Computed values

ClH<sub>3</sub>O [R3m] / PBE / conventional cell volume (hexagonal axes) 219.5 Å³ / number of formula units Z 3
MnAmTeO6 [C2/c] / r2SCAN+U / volume of the unit cell 473.8 Å³ / number of formula units Z 4
Co<sub>2</sub>WSi<sub>2</sub> (cobalt tungsten silicide) [Fmmm] / HSE06 / volume of the conventional unit cell 239.1 Å³ / number of atoms in the cell 20
ZrNi<sub>3</sub>B<sub>2</sub> (zirconium nickel boride) [P-62m] / PBE / unit cell volume (12 atoms) 129.1 Å³
BaCoO<sub>8</sub>Si<sub>2</sub>Sr<sub>2</sub> [P-3m1] / r2SCAN+rVV10 / volume of the unit cell 182.1 Å³ / number of formula units Z 1
Cs<sub>2</sub>GeOSe<sub>2</sub> [C2/m] / r2SCAN+rVV10 / unit cell volume 794.6 Å³ / number of atoms in the cell 24
CsO<sub>4</sub>Te [I4<sub>1</sub>/amd] / r2SCAN / unit-cell volume (24 atoms) 528.5 Å³ / volume per atom 22.02 Å³
Ba<sub>2</sub>HfSe<sub>2</sub>Te<sub>2</sub> [I4/mmm] / r2SCAN+rVV10 / cell volume V (14 atoms) 466.1 Å³
GeSi [R-3m] / GFN1-xTB (tight binding) / volume of the unit cell (hexagonal axes) 276.4 Å³ / number of formula units Z 6
HfFe<sub>4</sub>Au intermetallic [F-43m] / HISS / cell volume V (Z = 4) 354.7 Å³ / volume per atom 14.78 Å³
NiVF<sub>4</sub> (nickel vanadium fluoride) [P-42<sub>1</sub>m] / r2SCAN+U / volume of the conventional unit cell (Z = 6) 424.4 Å³
Zr<sub>6</sub>IrZn intermetallic [R-3] / r2SCAN / volume of the conventional unit cell (hexagonal axes, Z = 3) 491.0 Å³
CsGa<sub>3</sub>Th<sub>3</sub>Te<sub>3</sub> (cesium gallium thorium telluride) [P-31m] / r2SCAN+rVV10 / cell volume V (Z = 4) 1336 Å³
B<sub>5</sub>N<sub>3</sub>Sb<sub>2</sub> [Imm2] / PET-OMAD-S (machine-learned potential) / volume of the conventional unit cell (Z = 2) 219.5 Å³
Mg2Zr3TiO10 [Cm] / rigid-ion Morse (force field) / unit cell volume 425.3 Å³ / number of formula units Z 2
otavite (CCdO<sub>3</sub>) [R-3c] / LDA / unit cell volume (hexagonal axes) 326.4 Å³ / number of formula units Z 6 / volume per atom 10.88 Å³